At the r²SCAN level, PtAu6Zn (space group I4/mmm) shows a resistivity times mean free path along worst axis of 11.4 ×10⁻¹⁶ Ω m².